compound & space group & case & theory & remark & result \\
\hline
CrMnCo$_{2}$ & P4/mmm & - & r2SCAN & - & real part of the dielectric function at 633 nm 12; imaginary dielectric function ε$_{2}$(633 nm) 38 \\
MgIr2Ga2 & P4/mbm & at 3 GPa & HSE12s & - & DOS within ~0.2 eV of E$_{F}$ 0.199 states/eV per atom \\
CaPtAuAl$_{2}$ & P4/nmm & - & r2SCAN & - & volume per atom 19.5 Å3/atom \\
C10H12MnN2O8S2 & P21/c & - & r2SCAN+rVV10 & - & elastic shear modulus 11.5 GPa; Young's modulus 30.3 GPa; Poisson's ratio ν 0.31; volumetric mass density 1.97 g/cm³; bulk modulus B 20.1 GPa; universal anisotropy factor A$_{U}$ 2.9 \\
CaAl$_{2}$O(BO$_{3}$)$_{2}$ & R$\bar{3}$c & - & diffusion Monte Carlo on cohesion (with LDA's fixed nodes, against r2SCAN) & - & cohesive energy correction ΔE$_{coh}$ from diffusion quantum Monte Carlo -0.06 eV atom⁻¹ \\
BaCaN & R3m & - & r2SCAN+rVV10 & - & unscreened free-carrier plasma energy ħω_p 2.51 eV; smallest eigenvalue of the unscreened plasma frequency tensor 1.04 eV; lowest plasmon frequency 7.05 eV; interband transition threshold 0.78 eV; solar absorptivity of the opaque material 73 %; daylight transmission at 10 nm thickness 61 % \\
ZnP & Pbca & - & r2SCAN & - & optical permittivity ε$_{opt}$ 13.3; ionic part of the relative permittivity 5.59; optical refractive index 3.65; n$_{max}$ − n$_{min}$ 0.338; normal-incidence reflectance below the band gap 0.325; electronic polarizability 6.59 Å³ per formula unit \\
Nb$_{4}$GeSn$_{3}$ & P$\bar{4}$3m & - & r2SCAN & - & lowest zone-center optical phonon frequency (negative if imaginary) -59.94 cm-1 \\
ThAsS & P4/nmm & (100) surface, 9.9 Å film & HSE06 & - & DOS within ~0.2 eV of E$_{F}$ 0.267 states/eV per atom \\
CaY$_{2}$InO & P4/mmm & - & PBEsol & - & volume per atom 21.3 Å3/atom \\
In$_{4}$AsSb$_{3}$ & Pmm2 & neutral H$_{i}$ defect, supercell size: 32 atoms, reference: pure elements & PBEsol+D3(BJ) & doubtful: it includes the strain energy of another functional's geometry & formation energy 1.13 eV \\
NaAg$_{3}$Si$_{2}$O$_{6}$ & Pca2$_{1}$ & - & r2SCAN+rVV10 & - & formation enthalpy -1.82 eV atom⁻¹ \\
SrAl2Te2Se2 & Pnc2 & - & r2SCAN & - & lowest zone-center optical phonon frequency (negative if imaginary) 40.63 cm-1; average high-frequency dielectric constant 5.572; long-wavelength index of refraction (isotropic average) 2.361 \\
Ba$_{2}$TaVO$_{6}$ & I4/mmm & - & r2SCAN+U & - & principal component of the electric field gradient at the barium site 1.23 ×10²¹ V/m²; asymmetry parameter of the electric field gradient at Ba 0.00; size of the Ba NMR quadrupolar coupling C$_{Q}$ 7.03 MHz; position of the highest-frequency peak in the barium NQR spectrum 3.52 MHz; principal component of the electric field gradient at the tantalum site -7.42 ×10²¹ V/m²; asymmetry parameter of the electric field gradient at Ta 0.00 \\
PbCd2SeTe2 & P3m1 & on the lattice of PbGe2SeTe2 & rVV10 & - & DOS within ~0.2 eV of E$_{F}$ 0.196 states/eV per atom \\
Ca$_{2}$ScTaO$_{6}$ & P4/mmm & - & PBEsol & - & volumetric mass density 5.212 g/cm³; mean NN distance 2.102 angstrom; lattice constant a 3.987 angstrom; c-axis lattice parameter 8.060 angstrom; average distance from the Ca site to its 12 nearest neighbors 2.846 angstrom \\
Hf$_{4}$InC$_{2}$Sb & P$\bar{6}$m2 & (11$\bar{2}$0)-oriented surface, film thickness 6.7 Å & HSEsol & - & work function φ 3.68 eV \\
Zn2Sn2Sb3As & C2 & - & r2SCAN + spin-orbit coupling & The undoped crystal's own electrons and holes change the coefficient by 10 μV/K or more up to 10¹⁸ per cm³ at 300 K, up to 10¹⁹ at 600 K and up to 10²⁰ at 900 K, and the second set's often at heavier doping and lower temperature too. Those values, of which some even have their sign reversed, hang on the gap, and on giving electrons and holes the same relaxation time. r2SCAN usually makes a gap too narrow. HSE06 gives these bands a gap of 0.35 eV & lowest principal conductivity over scattering time at 300 K without doping 0.14 ×10¹⁸ per Ω m s; lowest principal conductivity over scattering time at 600 K without doping 0.77 ×10¹⁸ per Ω m s; lowest principal conductivity over scattering time at 900 K without doping 2.0 ×10¹⁸ per Ω m s \\
Ni$_{4}$ZnSb & C2/m & - & r2SCAN & - & elastic shear modulus 50.9 GPa; Young's modulus 139 GPa; Poisson's ratio ν 0.37; volumetric mass density 9.44 g/cm³; bulk modulus B 175 GPa; universal anisotropy factor A$_{U}$ 1.6 \\
Li$_{2}$Nb$_{2}$Se$_{3}$S & P3m1 & +3% axial strain in the [11$\bar{2}$0] direction & HSE06 & without LO-TO splitting & highest optical phonon frequency at Γ 419 cm-1 \\
HfTi$_{2}$PtN & P4/mmm & - & r2SCAN & - & Hf 5d contribution to N(E$_{F}$) in states per eV per Hf atom 0.34; Ti 3d contribution to N(E$_{F}$) in states per eV per Ti atom 0.89; Pt 5d contribution to N(E$_{F}$) in states per eV per Pt atom 0.21; N 2p contribution to N(E$_{F}$) in states per eV per N atom 0.033 \\
Pd$_{3}$Au$_{4}$Zn$_{2}$ & Immm & - & r2SCAN & - & formation enthalpy -0.23 eV atom⁻¹ \\
zirconium(I) chloride & P$\bar{3}$m1 & - & r2SCAN+rVV10 & - & nearest-neighbour Zr–Cl distance 2.63 angstrom \\
Sc$_{2}$Hf$_{2}$N$_{3}$ & C2/m & (110)-oriented surface, film thickness 9.1 Å & HSE06 & - & theoretical energy gap 0.00 eV \\